Formula, Space group, Method, Unit cell volume (3 atoms) [Å³]
BeCl2, P-3m1, rev-vdW-DF2, 51.78